Compound	Space group	Functional	Result
Al3Ga2In2As7	I-4m2	DFT (r2SCAN)	unit cell volume 681.0 Å³; number of atoms in the cell 28; volume per atom 24.32 Å³
InAuCs2Br6	Fm-3m	DFT (PBE)	unit cell volume 1395 Å³; number of atoms in the cell 40
ScSi2 (scandium disilicide)	Cmcm	PET-OMAD-S (machine-learned potential)	unit cell volume 194.9 Å³; number of atoms in the cell 12
ZrHf2SiO8	Amm2	PET-OMat-S (machine-learned potential)	unit cell volume 268.1 Å³; number of atoms in the cell 24
Li5SiN3	C2	DFT (PBE)	unit cell volume 329.4 Å³; number of atoms in the cell 36
Ga4Ti2Hf	Immm	SG4	unit cell volume (Z = 2) 225.8 Å³
Cd3BeS4	P-43m	MACE-MPA-0+D3(BJ) (machine-learned potential)	unit cell volume (8 atoms) 174.0 Å³
Al2ScYN4	C2/m	MACE-MPA-0+D3(BJ) (machine-learned potential)	unit cell volume 167.9 Å³; number of atoms in the cell 16
AlScY2N4	R-3m	DFT (PBE)	unit cell volume (hexagonal axes) 297.3 Å³; number of formula units Z 3
Cd5S2Se2Te	I-4m2	DFT (r2SCAN)	unit cell volume (20 atoms) 571.3 Å³
SiGe2C	P-4m2	PET-OMAD-S (machine-learned potential)	unit cell volume (4 atoms) 65.09 Å³; volume per atom 16.27 Å³
GaCd3Sb3	Cm	r2SCAN+rVV10	unit cell volume 827.1 Å³; number of formula units Z 4; volume per atom 29.54 Å³
La3CoSn	Pm-3m	OFR2	unit cell volume (Z = 1) 143.0 Å³; volume per atom 28.60 Å³
AlGa3NSb3	R3m	SevenNet-l3i5 (machine-learned potential)	unit cell volume (hexagonal axes) 585.3 Å³; number of formula units Z 3; volume per atom 24.39 Å³
Cs2S2O3·H2O	C2/m	r2SCAN+rVV10	unit cell volume 706.0 Å³; number of formula units Z 4
InGaAl2Sb4	P-4m2	PET-OMat-S (machine-learned potential)	unit cell volume (8 atoms) 253.3 Å³
Sn6Si5Ge	Cm	GFN1-xTB (tight binding)	unit cell volume 653.3 Å³; number of atoms in the cell 24
Nb2PdS5	C2/m	r2SCAN+rVV10	unit cell volume (Z = 4) 601.6 Å³
LuBr	R-3m	r2SCAN+rVV10	unit cell volume (hexagonal axes) 339.2 Å³; number of formula units Z 6
AuRh2Sc3	P-3m1	DFT (PBEsol)	unit cell volume (Z = 1) 102.9 Å³; volume per atom 17.15 Å³
rock-salt scandium nitride	-	DFT (PBE)	unit cell volume 92.02 Å³; number of formula units Z 4; volume per atom 11.50 Å³
AlGaInScO6	Cm	DFT (LDA)	unit cell volume 212.2 Å³; number of atoms in the cell 20; volume per atom 10.61 Å³
PtVNb6	I4/mmm	DFT (r2SCAN)	unit cell volume 273.0 Å³; number of formula units Z 2
Ni	Fm-3m	DFT (PBEsol)	unit cell volume (4 atoms) 41.55 Å³